Simulation summary

Q: What does PBE0 give for Al on Zr's site next to Mg on Zr's site in monoclinic ZrO2 (space group P21/c) (remark: the host may rearrange around Al_Zr–Mg_Zr(+2); the host may rearrange around Al_Zr(+1); the host may rearrange around Mg_Zr(+1))?
A: The E<sub>bind</sub> (Al<sub>Zr</sub><sup>+</sup> + Mg<sub>Zr</sub><sup>+</sup> → (Al<sub>Zr</sub>–Mg<sub>Zr</sub>)<sup>2+</sup>, > 0 is attractive) is 0.86 eV.